Q: What does r2SCAN+rVV10 give for MoTeSe (space group P63mc)?
A: The C11 is 155 GPa, the C12 is 37.4 GPa, the C13 is 12.2 GPa, the C33 is 48.8 GPa and the C44 is 17.5 GPa.